Computed values

Q: What does r2SCAN + spin-orbit coupling give for electron transport in rhombohedral MgBiO3 (R3) (remark: The undoped crystal's own electrons and holes change the coefficient by 10 μV/K or more up to 10¹⁸ per cm³ at 900 K, and the second set's often at heavier doping and lower temperature too. Those values hang on the gap, and on giving electrons and holes the same relaxation time. r2SCAN usually makes a gap too narrow. HSE06 gives these bands a gap of 1.97 eV)?
A: The maximum PF/τ at room temperature is 4.9 ×10¹⁰ W/(m K² s), the maximum PF/τ at 600 K is 13 ×10¹⁰ W/(m K² s) and the maximum PF/τ at 900 K is 20 ×10¹⁰ W/(m K² s).

Q: What does DFT-r2SCAN give for LaCuAl (Pnma)?
A: The unscreened Drude ħω_p is 3.49 eV, the smallest principal value of unscreened ħω_p is 2.62 eV, the energy of the lowest plasmon mode is 12.95 eV, the αs (opaque sample) is 40 %, the luminous transmittance T_lum for a 10 nm thin film is 18 % and the hyperbolic window width is 0.00 eV.

Q: What does r2SCAN+U give for triclinic CrKRbO3 (P-1)?
A: The hole eff. mass (6° from a) is 5.7 mₑ, the hole mass 14° off the (010) normal is 20 mₑ and the hole mass 17° off the c-axis is 44 mₑ.

Task: estimate the DFT-r2SCAN result for PbGaNpO5 (C2/c).
Answer: first-neighbor distance r(Ga–O) 1.84 angstrom, first-neighbor distance r(Np–O) 2.06 angstrom and first-neighbor distance r(Pb–O) 2.37 angstrom

Experiment gives undoped GaN (adamantine) a band gap of 3.4 eV (300 K).
Task: estimate the DFT-PBEsol result for Hf substituting for Ga in rock-salt GaN (Fm-3m) (1 in 27).
Answer: calculated maximum bandgap in the neighbourhood of the Fermi energy 0.718 eV and calculated energy gap between occupied and unoccupied states 0.000 eV

Q: What does DFT-r2SCAN give for orthorhombic Al5Rh6Ni (Cmmm)?
A: The shear modulus μ is 113 GPa, the elastic modulus (E) is 289 GPa, the ν is 0.28, the volumetric mass density is 8.58 g cm⁻³, the B is 215 GPa and the Ranganathan–Ostoja-Starzewski anisotropy index is 0.09.

Q: What does DFT-r2SCAN give for Ca6Mg2O (Fm-3m)?
A: The average Bader charge of Ca is 1.17 e, the average Bader charge of Mg is -2.27 e and the average Bader charge of O is -1.62 e.

Task: estimate the DFT-r2SCAN result for tetragonal Zn4Ni5Nb (P4/mmm).
Answer: first-neighbor distance r(Ni–Zn) 2.48 angstrom and first-neighbor distance r(Nb–Ni) 2.69 angstrom

Task: estimate the DFT-r2SCAN result for monoclinic SnFeSc2Si (C2/m).
Answer: logarithmic derivative of the magnetic moment with respect to volume 1.53 and B 92.9 GPa

Task: estimate the DFT (LDA) result for GeTeF6 (R-3).
Answer: harmonic mean of the directional hole effective masses 0.098 mₑ

Task: estimate the MS-B86bl result for a hexagonal Al6RhGe2(10-10) slab (P-62m) (17.5 Å thick layer) (remark: doubtful: it includes the strain energy of another functional's geometry).
Answer: surface energy 0.81 J/m²

Task: estimate the r2SCAN+U result for tetragonal CuCm2O4 (I4/mmm).
Answer: maximum ρλ over the transport axes 312 ×10⁻¹⁶ Ω m²

Task: estimate the r2SCAN+rVV10 result for SnTe (Pm-3m).
Answer: wavelength of the dip in R(λ) 660 nm and reflectivity at the dip 42 %

Q: What does r2SCAN+U give for monoclinic KFeSe2O8 (C2/m)?
A: The energy above hull (E_hull) is 0.0 meV atom⁻¹ and the volumetric mass density is 3.51 g cm⁻³.

Task: estimate the DFT-HSE06 result for tetragonal ordered CuIn0.5Al0.5S2 (I-4).
Answer: calculated direct band gap 2.11 eV, calculated E_gap with SO coupling 2.10 eV, volumetric mass density 4.11 g cm⁻³ and energy above the lowest-energy combination of other phases 3 meV atom⁻¹

Q: What does DFT-r2SCAN give for monoclinic ordered Sr0.75Ca0.25SnO3 (Pm) (calculated at 600 K)?
A: The κ_lat is 2.5 W/(m K), the monoisotopic lattice thermal conductivity is 2.5 W/(m K), the lattice thermal conductivity at a grain size of 100 nm is 2.2 W/(m K), the lattice component of thermal diffusivity is 0.85 mm²/s, the volumetric specific heat at constant volume is 2.98 MJ/(m³ K) and the heat-capacity-weighted relative anharmonic linewidth (% of phonon frequency) is 6.2.